Simulation summary

Sr5ZrTi4O15 [P4/mmm]
functional: DFT (r2SCAN)
enthalpy of formation: -3.5 eV/atom

Fe14AlGe [Cmmm]
functional: DFT (r2SCAN)
enthalpy of formation: -0.1 eV/atom